Crystal & Symmetry & System & Method & Remark & Result \\
\hline
SrB4O7 & Pmn21 & electrons & HSE06 + SOC & - & Seebeck coefficient at 300 K (doping 1e+18 per cm³) -511 μV/K; Seebeck coefficient at 300 K (doping 1e+19 per cm³) -315 μV/K; Seebeck coefficient at 300 K (doping 1e+20 per cm³) -143 μV/K; Seebeck coefficient at 300 K (doping 1e+21 per cm³) -41 μV/K \\
CsScNpS5 & Cmcm & - & r²SCAN+rVV10 & - & electrons per atom (filled shells, Cs 5p) 6.0; band centre from the valence band top (filled shells, Cs 5p) -8.49 eV; electrons per atom (filled shells, Sc 3d) 1.6; electrons per atom (filled shells, Np 6d) 2.4; electrons per atom (filled shells, Np 5f) 3.9; band centre from the valence band top (filled shells, Np 5f) -1.30 eV \\
YRhZn & P-62m & - & r²SCAN & - & unscreened plasma energy of free electrons 3.79 eV; least unscreened plasma energy over polarisations 3.63 eV; lowest plasmon 13.37 eV; plasmonic quality −ε1/ε2 at 633 nm 0.04; sunlight absorbed by an opaque piece 38 %; daylight through a 10 nm film 21 % \\
ZnTiTeO6 & P-31c & - & r²SCAN & - & static dielectric constant 22.1 \\
CdScInCl6 & P312 & - & r²SCAN+rVV10 shifted to the HSE06 gap & - & refractive index at long wavelengths 1.89; electronic permittivity 3.57; refractive index at 589 nm 1.96; birefringence at long wavelengths 0.005; birefringence at 589 nm 0.010; Abbe number 18 \\
PuCoC2 & Amm2 & - & r²SCAN & - & resistivity times mean free path along worst axis 170 ×10⁻¹⁶ Ω m² \\
MnFeAl2 & I4/mmm & - & r²SCAN & - & volume 13.4 Å³ per atom \\
SrCuSn2 & Cmcm & - & r²SCAN & - & field gradient Vzz (Sr) -1.88 ×10²¹ V/m²; field gradient's asymmetry (Sr) 0.79; quadrupole coupling size (Sr) 13.8 MHz; highest NQR line (Sr) 2.19 MHz; field gradient Vzz (Cu) -1.40 ×10²¹ V/m²; field gradient's asymmetry (Cu) 0.02 \\
Li2USe3 & C2/m & - & r²SCAN & - & volume 23.0 Å³ per atom \\
Cu2CdSnTe2Se2 & Fmm2 & - & r²SCAN + SOC & The undoped crystal's own electrons and holes change the coefficient by 10 μV/K or more up to 10¹⁹ per cm³ at 300 K, up to 10²⁰ at 600 K and up to 10²⁰ at 900 K, and the second set's often at heavier doping and lower temperature too. Those values, of which some even have their sign reversed, hang on the overlap, and on giving electrons and holes the same relaxation time. r2SCAN can close a real gap. HSE06 gives these bands a gap of 0.39 eV & undoped conductivity over relaxation time (a, 300 K) 1.8 ×10¹⁸ per Ω m s; undoped conductivity over relaxation time (a, 600 K) 4.1 ×10¹⁸ per Ω m s; undoped conductivity over relaxation time (a, 900 K) 7.3 ×10¹⁸ per Ω m s; undoped conductivity over relaxation time (b, 300 K) 1.4 ×10¹⁸ per Ω m s; undoped conductivity over relaxation time (b, 600 K) 3.0 ×10¹⁸ per Ω m s; undoped conductivity over relaxation time (b, 900 K) 5.2 ×10¹⁸ per Ω m s \\
ErCoSi2 & Cmcm & - & r²SCAN & - & plasma energy 4.8 eV; root mean square Fermi speed 0.58 ×10⁶ m/s; coupling weighted logarithmic mean phonon energy 19 meV; coupling weighted root mean square phonon energy 25 meV; lambda times mean square phonon energy 300 meV²; phonon energy below which half of lambda lies 17 meV \\
CuInGa4Se8(103) surface & P-42m & terminated by a half layer of CuIn, with 2 Se beneath & r²SCAN+rVV10 & - & outer atoms move out from slab middle (Cu) -0.89 Å; outer atoms move out from slab middle (In) -0.32 Å \\
cubic gallium mononitride & - & - & r²SCAN & - & largest longitudinal e 0.41 C/m²; largest longitudinal d 1.3 pC/N; largest shear d 2.2 pC/N; size of hydrostatic d 0.0 pC/N; largest longitudinal g 14.4 mV m/N; largest thickness coupling k2 0.5 % \\
Ca3C3Se & Cmmm & - & r²SCAN & - & volume 21.0 Å³ per atom \\
K2Co(H2P2O7)2·2H2O & P-1 & - & r²SCAN+U & - & highest phonon frequency 3458 cm-1; highest longitudinal phonon frequency at gamma 3458 cm-1; mean phonon frequency 772 cm-1; Debye temperature of the mean phonon frequency 1481 K; widest phonon gap 865 cm-1; zero point energy 143.6 meV/atom \\
double perovskite LiSr2ReO6 & I4/m & - & r²SCAN shifted to the HSE06 gap & - & onset of direct absorption at 1 per μm 3.64 eV; calculated onset above band gap 0.35 eV; onset of direct absorption at 10 per μm 3.88 eV; direct absorption at 589 nm 0.00 per μm; efficiency of an ideal solar cell 0.5 μm thick by direct absorption 1.0 % \\
NbMo5 & Cmmm & - & HSE & - & lowest optical phonon at the zone centre (negative if imaginary) 171.5 cm⁻¹ \\
As(0001)/MoS2 monolayer & - & - & r²SCAN+rVV10 with HSE06 band edges & this method failed a lab check: a barrier's change between two contacts, against spectra & electron barrier 0.245 eV; hole barrier 1.833 eV \\
LiIrTeO6 & P-31c & - & r²SCAN & - & states at the Fermi level 0.19 per eV per atom \\
Rb2Se2O7 & C2/c & - & r²SCAN & - & shear modulus 10 GPa; Young's modulus 27 GPa \\
Na2Ga2SeTe3 & Fmm2 & (010) in-plane biaxial strain of +2.4%, no out-of-plane cell relaxation & GGA-PBEsol & - & hole mass (harmonic mean over directions) 0.497 m_e; energy relative to the unstrained cell 5.837 meV/atom; mean in-plane stress, positive in tension 1.534 GPa \\
a-Ti0.85Ba0.1Zr0.05O1.9 & - & - & r²SCAN+rVV10 & a learned potential made the glass & electronic dielectric constant 5.17; static dielectric constant 27.9 \\
BaSn4(PO4)6 & R-3 & - & r²SCAN & - & field gradient Vzz (Ba) -21.9 ×10²¹ V/m²; field gradient's asymmetry (Ba) 0.00; quadrupole coupling size (Ba) 125 MHz; highest NQR line (Ba) 62.6 MHz; field gradient Vzz (P) -1.33 ×10²¹ V/m²; field gradient's asymmetry (P) 0.38 \\
ScWCr4 & F-43m & - & r²SCAN & - & plasma frequency 4.52 eV; rms Fermi velocity 4.43 ×10⁵ m/s; resistivity times mean free path 11.0 ×10⁻¹⁶ Ω m² \\